DFT results

hexagonal ThOsBr (No. 194) | r²SCAN+rVV10 | density 9.79 g/cm³ | energy above competing phases 87 meV/atom | cohesive energy 6.43 eV/atom | states at Fermi level 0.61 per eV per atom
tetragonal Zr3Tl4 (No. 127) | r2SCAN meta-GGA | density 10.47 g/cm³ | energy above competing phases 145 meV/atom | cohesive energy 3.62 eV/atom | states at Fermi level 0.73 per eV per atom
monoclinic RbP2N3S (No. 4) | r²SCAN+rVV10 | density 3.16 g/cm³ | energy above competing phases 6 meV/atom | cohesive energy 4.42 eV/atom
cubic Cs2S (caesium sulfide) (No. 225) | DFT (PBE) | density 3.56 g/cm³ | energy above competing phases -174 meV/atom | cohesive energy 2.52 eV/atom [expt.: Cs2S (Pnma): density = 4.19 g/cm³ (direct density measurement), cohesive energy = 191 kcal/mol, or 2.76 eV per atom (298 K)]
cubic Cs2AgGdBr6 (No. 225) | r2SCAN meta-GGA | density 4.63 g/cm³ | energy above competing phases -7 meV/atom | cohesive energy 3.44 eV/atom
cubic Pd2AgSn (No. 225) | r2SCAN meta-GGA | density 10.92 g/cm³ | energy above competing phases 18 meV/atom | cohesive energy 3.96 eV/atom | states at Fermi level 0.36 per eV per atom
orthorhombic Rb2CuMnCl6 (No. 63) | r²SCAN+U+rVV10 | density 3.51 g/cm³ | energy above competing phases 7 meV/atom | states at Fermi level 0.10 per eV per atom
rhombohedral NaCuNiF6 (No. 146) | r2SCAN meta-GGA | density 4.04 g/cm³ | cohesive energy 3.86 eV/atom
rhombohedral TlSbTe2 (thallium antimony telluride) (No. 166) | r²SCAN+rVV10 | density 7.25 g/cm³ | energy above competing phases -24 meV/atom | cohesive energy 2.78 eV/atom [expt.: density = 7.34 g/cm³ (X-ray density)]
rhombohedral BiSbTe2Se (No. 166) | r²SCAN+D4 | density 6.88 g/cm³ | energy above competing phases 27 meV/atom
tetragonal LiGaO2 (lithium gallate) (No. 141) | r2SCAN meta-GGA | density 5.210 g/cm³ | mean distance to the nearest neighbour 1.971 Å | lattice constant a 4.034 Å | lattice constant c 8.512 Å | mean distance from the Ga site to its 6 nearest neighbours 2.001 Å [expt.: LiGaO2 (orthorhombic, point group mm2, Pna21): density = 4.187 g/cm³ (single crystal)]
trigonal Eu2SeF2 (No. 164) | r2SCAN meta-GGA | density 6.59 g/cm³ | energy above competing phases 33 meV/atom | cohesive energy 5.08 eV/atom